formula, symmetry, system, theory, result
MgBeSe2, I-42d, Ge_Se, "r2SCAN, against HSE06's band edges", donor ionization energy ΔE_D from the conduction band edge 2.57 eV; acceptor ionization energy ΔE_A from the valence band edge 2.10 eV; depth of the defect's deepest level from the nearer band edge 1.55 eV
CaCoSi3, I4mm, -, r²SCAN, E_f -0.4 eV per atom